Simulation summary

With PET-MAD-S 1.6 (machine-learned potential), we obtain for Ta substituting for Nb in NbMoRuC (P-6m2) (1 in 8) a ΔE_sub of -0.22 eV.

With r²SCAN, we obtain for the (001) surface of Sc₂Te (No. 62) (terminated by Te (out of ScTe), with Sc (out of ScTe), Sc, Sc, Sc, Te, Sc, Te, 2 Sc, Te, Sc, Te, Sc, Sc, Sc, ScTe, ScTe and Sc beneath) an outward relaxation of surface Te atoms relative to the slab center of 0.06 Å.

When V2O5 (Pmmn) is measured, the formation enthalpy is -373 kcal/mol (298 K). Calculations on V₂O₅ (No. 12) with r2SCAN+rVV10 yield a formation energy of -2.49 eV per atom.

With r²SCAN, we obtain for the (113̄) surface of Y₅Au₂ (No. 15) a surface energy γ of 1.17 J m⁻².